First-principles data

Pb5Zr4TiO15 (space group Cm), Bi on Pb's site, site 2a at -0.0 0 0.41
functional: r2SCAN with HSE06 band edges
unpaired-spin count for q = +1: 0.00
unpaired-spin count for q = 0: 1
unpaired-spin count for q = -3: 0.00

C14H15NO5 (space group P1, No. 1)
functional: r2SCAN+rVV10
m_h at 5° to [100]: 4.8 m_0

La2CSe (space group P63/mmc, No. 194)
functional: HSE06
CBM effective mass: 0.26 m_0

Mo(110) on Al2O3(11−20) (corundum structure)
functional: r2SCAN+rVV10
remark: this method failed a lab check: a work of adhesion's change between two substrates
W_sep: 2.11 J m-2
W_ad (capped at 2γ_metal): 2.11 J m-2
Young's contact angle: 112 °